AuCrS4 in P2/m, no. 10 / r2SCAN meta-GGA / bulk over shear modulus 1.37 / longitudinal sound speed 4.42 km/s / transverse sound speed 2.69 km/s / mean sound speed 2.97 km/s / Debye temperature 328 K / minimum lattice thermal conductivity 0.75 W/(m K)
a-Ge19In16As5Se60 / r²SCAN+rVV10 (remark: a learned potential made the glass) / density 4.87 g/cm³
Li2Ni15Sr2 in R-3m, no. 166, (11-20) face / r2SCAN meta-GGA / surface energy 1.70 J/m2
RbPdPSe4 in I4/mcm / r²SCAN+rVV10 / field gradient Vzz (Se) 39.4 ×10²¹ V/m² / field gradient's asymmetry (Se) 0.82
C8H6BrNO3 in P-1 / r²SCAN+rVV10 / energy above hull 438 meV/atom / cohesive energy 4.90 eV/atom / density 2.02 g/cm³
CrVW in I4mm, no. 107 / r2SCAN meta-GGA / nearest neighbours (V–Cr) 2.55 Å / nearest neighbours (W–Cr) 2.58 Å
BCl2O3RbZn2 in R32, no. 155 / r2SCAN meta-GGA / mean Bader charge (Rb) 0.88 e / mean Bader charge (Zn) 1.32 e / mean Bader charge (B) 2.42 e / mean Bader charge (O) -1.49 e / mean Bader charge (Cl) -0.73 e
a-Ge33.33O66.67, K_i / HSE06 hybrid DFT (remark: this method failed its lab check; a learned potential made the glass; only 3 of 6 sites gave a value; the carrier often lies away from the defect) / standard deviation over sites of the transition level above valence band (+1/0) 0.25 eV